| crystal | space group | theory | result |
|---|---|---|---|
| Zr(PO4)F | C2/c | DFT (r2SCAN) | mean Bader basin volume (Zr) 10.1 Å³; mean Bader basin volume (P) 2.7 Å³; mean Bader basin volume (O) 17.2 Å³; mean Bader basin volume (F) 15.6 Å³ |
| ZrSiSb2 | Pm | DFT (r2SCAN) | mean Bader basin volume (Zr) 15.3 Å³; mean Bader basin volume (Si) 18.7 Å³; mean Bader basin volume (Sb) 27.9 Å³ |
| monoclinic C₃H₁₁Br₃InNSi | P2₁/c | r2SCAN+rVV10 | mean Bader basin volume (N) 15.5 Å³; mean Bader basin volume (H) 6.5 Å³; mean Bader basin volume (In) 18.4 Å³; mean Bader basin volume (Si) 4.3 Å³; mean Bader basin volume (C) 14.7 Å³; mean Bader basin volume (Br) 41.4 Å³ |
| monoclinic C₁₅H₁₃ClN₂O | P2₁ | r2SCAN+rVV10 | mean Bader basin volume (C) 10.0 Å³; mean Bader basin volume (H) 6.2 Å³; mean Bader basin volume (O) 16.4 Å³; mean Bader basin volume (N) 15.4 Å³; mean Bader basin volume (Cl) 32.6 Å³ |
| orthorhombic Ag5 Bi1 Pd6 | Immm | DFT (r2SCAN) | mean Bader basin volume (Pd) 16.9 Å³; mean Bader basin volume (Ag) 16.1 Å³; mean Bader basin volume (Bi) 18.5 Å³ |
| cubic Co1 La6 Sn2 | Fm3̄m | DFT (r2SCAN) | mean Bader basin volume (La) 27.6 Å³; mean Bader basin volume (Co) 19.9 Å³; mean Bader basin volume (Sn) 46.5 Å³ |
| trigonal Ge2 S14 Y6 Zn1 | P3 | DFT (r2SCAN) | mean Bader basin volume (Y) 14.5 Å³; mean Bader basin volume (Zn) 10.9 Å³; mean Bader basin volume (Ge) 11.8 Å³; mean Bader basin volume (S) 26.1 Å³ |
| tetragonal Al4 Pd5 Zr1 | P4/mmm | DFT (r2SCAN) | mean Bader basin volume (Zr) 15.3 Å³; mean Bader basin volume (Pd) 21.6 Å³; mean Bader basin volume (Al) 6.5 Å³ |
| NpI3Cl | Cmcm | r2SCAN+rVV10 | mean Bader basin volume (Np) 20.8 Å³; mean Bader basin volume (I) 49.5 Å³; mean Bader basin volume (Cl) 34.3 Å³ |
| CrPHS | R3m | r2SCAN+rVV10 | mean Bader basin volume (Cr) 8.9 Å³; mean Bader basin volume (P) 15.4 Å³; mean Bader basin volume (H) 8.7 Å³; mean Bader basin volume (S) 21.1 Å³ |
| rhombohedral Mn3 S8 Y3 | R3̄m | DFT (r2SCAN) | mean Bader basin volume (Y) 14.1 Å³; mean Bader basin volume (Mn) 13.6 Å³; mean Bader basin volume (S) 29.9 Å³ |
| tetragonal Ac2 Mn2 O3 Se2 | I4/mmm | DFT (r2SCAN) | mean Bader basin volume (Mn) 11.3 Å³; mean Bader basin volume (Ac) 22.6 Å³; mean Bader basin volume (O) 14.0 Å³; mean Bader basin volume (Se) 30.7 Å³ |